compound & symmetry & functional & result \\
\hline
intermetallic AgTi$_4$ & R$\bar{3}$m, no. 166 & r²SCAN & formation energy 0.07 eV atom⁻¹ \\
AlLaOP$_2$Zn & P6$_3$mc, no. 186 & HSE & theoretical E$_g$^dir 2.85 eV; density ρ 4.42 g/cc; E$_{hull}$ (compound itself excluded from the hull) 45 meV per atom \\